Simulation summary

Mo$_5$VGe$_2$ (#115) | DFT-r2SCAN | energy above hull: 0.0 meV/atom | cohesive energy: 5.30 eV/atom | states at Fermi level: 0.51 per eV per atom | unenhanced Sommerfeld coefficient: 9.68 mJ/(mol K²) | density: 9.53 g/cm³